DFT results

When half-Heusler AsCdLi (F-43m) is calculated with r2SCAN, the rms atomic displacement of lithium per Cartesian direction at 298 K is 0.144 angstrom, the rms atomic displacement of cadmium per Cartesian direction at 298 K is 0.111 angstrom and the rms atomic displacement of arsenic per Cartesian direction at 298 K is 0.094 angstrom.